DFT results

Q: What does HSE06 give for Cd1 Li2 Si1 Te4 (P-42m)?
A: The volume of the unit cell is 246.4 Å³ and the number of atoms in the cell is 8.